K2NiPuO6 (I4/mmm) was studied in r²SCAN+U, where its electron density-of-states effective mass equals 9.2 m_0, its 300 K effective density of conduction-band states NC equals 7e+20 cm^-3, its splitting between the lowest CB and the next like-spin CB equals 1.00 eV, its energy of the opposite-spin conduction band minimum above the CBM equals 1.26 eV, its effective hole mass equals 1.8 m_0 and its density-of-states mass md* for holes equals 2.9 m_0.
Rb3CuO2 (P21/c) was studied in DFT (r2SCAN), where its E_above_hull equals 0.0 meV/atom, its E_coh per atom equals 3.11 eV per atom and its theoretical density equals 4.12 g/cm^3.
orthorhombic CNbV2 (Cmcm, orthorhombic) was studied in PET-OMat-S (machine-learned potential), where its bulk modulus B0 equals 247 GPa.
Within HSE06 + SOC, hole carriers in trigonal AgS2Y (P3m1, trigonal) is found to have a thermopower S with 1e+18 carriers/cm³ at 300 K of 636 μV/K, a thermopower S with 1e+19 carriers/cm³ at 300 K of 438 μV/K, a thermopower S with 1e+20 carriers/cm³ at 300 K of 241 μV/K and a thermopower S with 1e+21 carriers/cm³ at 300 K of 74 μV/K.
Within DFT (r2SCAN), tetragonal Ba3Lu2O6 (I4/mmm, tetragonal) is found to have a V/N of 18 A^3/atom.
Within DFT (r2SCAN), rhombohedral IrLaP2 (R-3m, rhombohedral) is found to have a N_5d(EF) of La in states/(eV·La atom) of 0.013, a N_4f(EF) of La in states/(eV·La atom) of 0.001, a N_5d(EF) of Ir in states/(eV·Ir atom) of 0.001 and a N_3p(EF) of P in states/(eV·P atom) of 0.004.
orthorhombic CoPSc2 (Amm2, orthorhombic) was studied in DFT (r2SCAN), where its single-crystal elastic constant C11 equals 189 GPa, its single-crystal elastic constant C12 equals 85.3 GPa, its single-crystal elastic constant C13 equals 76.3 GPa, its single-crystal elastic constant C22 equals 164 GPa, its single-crystal elastic constant C23 equals 47.7 GPa and its single-crystal elastic constant C33 equals 194 GPa.
Within r²SCAN+rVV10, triclinic C16H11MnN4O3 (P-1, triclinic) is found to have a hole effective mass at 16° from the b axis of 11 m_0 and a hole mass 19° off the bc-plane normal of 23 m_0.